moncheite (PtTe2); optB88-vdW; conventional cell volume (3 atoms) 77.70 Å³